Sc7P3(10-11) [P6_3mc, #186], 2 Sc termination above ScP | r2SCAN meta-GGA | workfunction 3.3 eV
Er4WN4(1 1 1) [P4/nmm, #129] | r2SCAN meta-GGA | workfunction 2.7 eV
NbNi2(10-10) [P6_3/mmc, #194], 4.1 Å thick film | BEEF-vdW | workfunction 4.3 eV
CaYAgZn(1 1 0) [P4mm, #99], CaYAgZn termination above CaYAgZn | r2SCAN meta-GGA | workfunction 3.2 eV
ScWC2(0 0 1) [I4_1/amd, #141] | r2SCAN meta-GGA | workfunction 3.8 eV
TaNi2B2(1 1 0) [I4/mmm, #139] | r2SCAN meta-GGA | workfunction 4.4 eV
BaAl2Si2 [Cmcm], (001) surface, ending in Si over Al | r2SCAN meta-GGA | workfunction 4.2 eV
LaCu2Ga5 [Immm], (101) surface | r2SCAN meta-GGA | workfunction 3.7 eV
EuPd2Al3(10-10) [P6/mmm, #191] | r2SCAN meta-GGA | workfunction 4.0 eV
MnIr2Te6(0 1 0) [C2/m, #12], MnIr2Te6 termination above MnIr2Te6 | r2SCAN meta-GGA | workfunction 4.9 eV
ThNiGe3(1 1 -1) [P2/m, #10], without spin polarization | r2SCAN meta-GGA | workfunction 3.8 eV
Co2Ta9S6 [P-62m], (10-10) surface, ending in TaS2 over Ta | r2SCAN meta-GGA | workfunction 4.7 eV
TiMnIrGe(1 1 1) [F-43m, #216], Ti termination above Ir | r2SCAN meta-GGA | workfunction 3.6 eV
AsSeCl [P63mc], sheet, 5 layers | r²SCAN+D4 (remark: doubtful) | workfunction 7.0 eV
Co5Ir(2 0 -1) [C2/m, #12], Co2Ir termination above Co | r2SCAN meta-GGA | workfunction 5.1 eV
NbAs2(1 0 -1) [C2/m, #12] | r2SCAN meta-GGA | workfunction 5.1 eV